Calculated properties

compound, space group, case, functional, remark, result
rhombohedral BaTiO3, R3m, "F on O's site, in the growth that favours it most", r²SCAN with HSE06 band edges, further charges may be stable, ΔEf(q = +1) with the Fermi energy at the VBM -3.39 eV; ΔEf(q = 0) with the Fermi energy at the VBM 0.13 eV
MgZnS2, Pmc21, "Al_Zn center, in the growth that favours it most", r²SCAN with HSE06 band edges, -, ΔEf(q = +1) with the Fermi energy at the VBM -2.44 eV; ΔEf(q = 0) with the Fermi energy at the VBM 1.39 eV; ΔEf(q = -1) with the Fermi energy at the VBM 5.47 eV
chalcopyrite CuGaTe2, I-42d, "Te vacancy, in the growth that favours it most", r²SCAN+rVV10 with HSE06 band edges, further charges may be stable, ΔEf(q = +2) with the Fermi energy at the VBM 2.47 eV; ΔEf(q = -2) with the Fermi energy at the VBM 3.78 eV
Zn2SnSiP4, I-4, "As_Si center, in the growth that favours it most", r²SCAN with HSE06 band edges, -, ΔEf(q = +1) with the Fermi energy at the VBM 0.20 eV; ΔEf(q = 0) with the Fermi energy at the VBM 1.50 eV; ΔEf(q = -1) with the Fermi energy at the VBM 3.21 eV
HgCd2SeS2, Cmc21, "Li_Hg center, in the growth that favours it most", r²SCAN+rVV10 with HSE06 band edges, further charges may be stable, ΔEf(q = +1) with the Fermi energy at the VBM 1.40 eV; ΔEf(q = 0) with the Fermi energy at the VBM 0.91 eV; ΔEf(q = -1) with the Fermi energy at the VBM 1.02 eV
C10H6N2O4, P-1, "S_O center, site 2i at 0.29 0.43 0.92, in equilibrium with the phases into which the crystal would decompose", r²SCAN+rVV10 with HSE06 band edges, -, ΔEf(q = -1) with the Fermi energy at the VBM 2.91 eV
TmMoO4F, C2/m, "O_F center, in the growth that favours it most", r²SCAN with HSE06 band edges, -, ΔEf(q = 0) with the Fermi energy at the VBM 1.95 eV; ΔEf(q = -1) with the Fermi energy at the VBM 4.88 eV
Sr3P6O6N8, P-3, "C on N's site, site 2d at 1/3 2/3 0.58, in equilibrium with the phases into which the crystal would decompose", r²SCAN with HSE06 band edges, further charges may be stable, ΔEf(q = 0) with the Fermi energy at the VBM 2.07 eV; ΔEf(q = -1) with the Fermi energy at the VBM 3.44 eV
MgBe2S3, Cc, "V_S center, site 4a at 0.36 0.23 0.63, in the growth that favours it most", r²SCAN with HSE06 band edges, further charges may be stable, ΔEf(q = +2) with the Fermi energy at the VBM -2.21 eV; ΔEf(q = +1) with the Fermi energy at the VBM -0.02 eV; ΔEf(q = 0) with the Fermi energy at the VBM 2.55 eV; ΔEf(q = -1) with the Fermi energy at the VBM 6.74 eV; ΔEf(q = -2) with the Fermi energy at the VBM 11.05 eV
stannite copper zinc silicon sulfide, I-42m, "Li_Zn center, in the growth that favours it most", r²SCAN with HSE06 band edges, -, ΔEf(q = 0) with the Fermi energy at the VBM 0.78 eV; ΔEf(q = -1) with the Fermi energy at the VBM 0.93 eV
lithiowodginite (LiTa3O8), -, "Li_Ta center, site 8f at 0.24 0.09 0.75, in the growth that favours it most", r²SCAN with HSE06 band edges, -, ΔEf(q = -3) with the Fermi energy at the VBM 11.60 eV; ΔEf(q = -4) with the Fermi energy at the VBM 13.40 eV
BaAs2, Pc, "Si_As center, site 2a at 0.11 0.49 0.24, in the growth that favours it most", r²SCAN+rVV10 with HSE06 band edges, -, ΔEf(q = +1) with the Fermi energy at the VBM 1.74 eV; ΔEf(q = 0) with the Fermi energy at the VBM 1.72 eV; ΔEf(q = -1) with the Fermi energy at the VBM 1.75 eV